Simulation summary

DFT-PBEsol run on Hf2 Si2 Ti1 [C2/m, monoclinic] finished: conventional cell volume (20 atoms) = 340.6 Å³
DFT-PBE run on ScGaMgO4 [R3m] finished: conventional cell volume (hexagonal axes, Z = 3) = 243.7 Å³, volume per atom = 11.60 Å³
DFT (r2SCAN) run on Al7 Dy4 Mo1 [F-43m, cubic] finished: conventional cell volume = 3846 Å³, number of atoms in the cell = 192
revPBE+D3 run on Nb4AlC3 MAX phase finished: conventional cell volume = 199.7 Å³, number of formula units Z = 2
DFT-PBEsol run on MoVN [P3m1] finished: conventional cell volume = 33.63 Å³, number of formula units Z = 1, volume per atom = 11.21 Å³
MACE-MPA-0 (machine-learned potential) run on Ag2 As2 Cu4 S5 Se3 [Cm, monoclinic] finished: conventional cell volume = 679.4 Å³, number of formula units Z = 2, volume per atom = 21.23 Å³
SevenNet-0 (machine-learned potential) run on In1 Re1 [P6/mmm, hexagonal] finished: conventional cell volume (Z = 3) = 130.9 Å³
DFT (r2SCAN) run on Al3 As1 In1 P1 Sb2 [Cm, monoclinic] finished: conventional cell volume = 425.6 Å³, number of formula units Z = 2
r2SCAN+U run on cubic SrCrO3 finished: conventional cell volume (5 atoms) = 55.65 Å³
r2SCAN+U+rVV10 run on Br3 I1 Mn1 [P2/c, monoclinic] finished: conventional cell volume = 769.6 Å³, number of formula units Z = 4
DFT (r2SCAN) run on SrCa3Si4 [Pmm2] finished: conventional cell volume (8 atoms) = 197.5 Å³
HSE12s run on NbMoGe2 [P3m1] finished: conventional cell volume = 129.5 Å³, number of atoms in the cell = 8, volume per atom = 16.18 Å³
r2SCAN+U run on CaNiFeO(PO4)2 [Pnma] finished: conventional cell volume (56 atoms) = 658.0 Å³
MACE-MPA-0+D3(BJ) (machine-learned potential) run on Al2 Bi1 La1 O6 [R32, rhombohedral] finished: conventional cell volume (hexagonal axes) = 329.2 Å³, number of formula units Z = 3, volume per atom = 10.97 Å³
DFT (r2SCAN) run on Li3 O4 V1 [I-42m, tetragonal] finished: conventional cell volume = 167.8 Å³, number of atoms in the cell = 16
MACE-MPA-0 (machine-learned potential) run on C1 Fe2 Zr1 [Fm-3m, cubic] finished: conventional cell volume = 181.5 Å³, number of formula units Z = 4
PET-MAD-S 1.6 (machine-learned potential) run on ordered PbS0.2Se0.4Te0.4 [R3m, rhombohedral] finished: conventional cell volume (hexagonal axes, 30 atoms) = 933.6 Å³
DFT-PBE run on Ru1 Se2 [Pa-3, cubic] finished: conventional cell volume (Z = 4) = 215.5 Å³, volume per atom = 17.96 Å³
EAM (force field) run on Fe3Co4Pt3 [P3m1] finished: conventional cell volume (Z = 1) = 122.5 Å³
DFT (r2SCAN) run on As1 Ba1 Cd1 [Cmcm, orthorhombic] finished: conventional cell volume (Z = 4) = 398.8 Å³
DFT-PBEsol run on ordered AlP0.5Sb0.5 [P-4m2, tetragonal] finished: conventional cell volume (4 atoms) = 97.83 Å³, volume per atom = 24.46 Å³
r2SCAN+rVV10 run on Sr3Ag4Sb4 [Immm] finished: conventional cell volume (22 atoms) = 570.5 Å³
r2SCAN+U run on Li3FeV(PO4)2(OH)2 [P1] finished: conventional cell volume (19 atoms) = 183.9 Å³
rVV10 run on I [I4/mmm, tetragonal] finished: conventional cell volume = 79.63 Å³, number of atoms in the cell = 2
PET-OMAD-S (machine-learned potential) run on Li1 Sb1 Te2 [P-3m1, trigonal] finished: conventional cell volume = 109.8 Å³, number of atoms in the cell = 4, volume per atom = 27.45 Å³
DFT (r2SCAN) run on Pd1 V6 W1 [Pmmm, orthorhombic] finished: conventional cell volume (Z = 1) = 109.5 Å³, volume per atom = 13.68 Å³
DFT (r2SCAN) run on Mg2 S4 Si1 [Fd-3m, cubic] finished: conventional cell volume = 1051 Å³, number of atoms in the cell = 56
OFR2 run on Ru [R-3m, rhombohedral] finished: conventional cell volume (hexagonal axes) = 120.9 Å³, number of atoms in the cell = 9
DFT (LDA) run on Cs2 I5 In1 [P4/mmm, tetragonal] finished: conventional cell volume (Z = 1) = 370.9 Å³
r2SCAN+rVV10 run on PbBi2S4 [R-3m] finished: conventional cell volume (hexagonal axes) = 549.5 Å³, number of atoms in the cell = 21
BEEF-vdW run on Cd3Be2Se4Te [R3m] finished: conventional cell volume (hexagonal axes, 30 atoms) = 787.8 Å³, volume per atom = 26.26 Å³
MACE-MPA-0 (machine-learned potential) run on N2 Nb1 Ta1 [P321, trigonal] finished: conventional cell volume = 136.1 Å³, number of formula units Z = 3